Computed values

At the HSE06 level, La2CoRhSi6 [Amm2] shows a near-Fermi-level density of states (DOS, window half-width ≈ 0.4 eV) of 0.271 states/eV per atom, a Hill shear modulus of 78.03 GPa, a VRH-averaged elastic modulus E of 194.4 GPa, a highest Γ-point phonon frequency of the simulation cell of 397.4 cm-1, a Poisson's ratio (Voigt–Reuss–Hill average) of 0.246 and an isotropic aggregate V_P of 6.267 km/s.

According to vdW-DF-C09, intermetallic TaCu2 [I4/mmm] (remark: without LO-TO splitting) has a top zone-centre optical mode of 246 cm-1.

At the PET-OMat-S+D3(BJ) (machine-learned potential) level, ErSeBr [Pmmn] (remark: not the ground state) shows an atomic volume of 29.6 A^3/atom.

According to r2SCAN+rVV10 shifted to the HSE06 gap, LiAsO2 [P2_1/c] has a photon energy hν at the 1 per micron onset of direct absorption of 5.18 eV, a calculated excess of the optical onset over the energy gap of 0.19 eV, a photon energy hν at the 10 per micron onset of direct absorption of 5.35 eV, a direct-transition absorption coefficient α(589 nm) of 0.00 per μm and a η_max of an ideal 0.5 μm thick solar cell (direct transitions only) of 0.0 %.